First-principles data

When trigonal AlAg₆F₈ [#164] is calculated with r2SCAN meta-GGA, the wavelength of the reflectance dip is 720 nm and the reflectance R(λ_dip) is 1 %. We ran r2SCAN meta-GGA on Sc4PdPt2Au [R-3m] and found that its wavelength of the reflectance dip is 440 nm and its reflectance R(λ_dip) is 18 %. We ran r2SCAN meta-GGA on tetragonal PtRhTaTi [#119] and found that its wavelength of the reflectance dip is 650 nm and its reflectance R(λ_dip) is 54 %. When BaLa4S5 [C2/m] is calculated with r²SCAN+rVV10, the wavelength of the reflectance dip is 560 nm and the reflectance R(λ_dip) is 15 %.